trigonal Cu2Al3 (space group No. 164) by DFT-PBEsol -> entropy at 298.15 K 141.50 J/(mol K)